Computed values

According to DFT (PBE), La4 O9 Y2 in C2/m has a unit cell volume (Z = 2) of 471.8 Å³. According to DFT (r2SCAN), Cu2InAlTe4 in I-4 has a unit cell volume of 461.3 Å³ and a number of formula units Z of 2. According to DFT (PBEsol), Co3Pd in Immm has a unit cell volume of 92.80 Å³ and a number of formula units Z of 2. According to r²SCAN+rVV10, Rb2Be4SiAs2 in P2/m has a unit cell volume of 224.8 Å³ and a number of formula units Z of 1.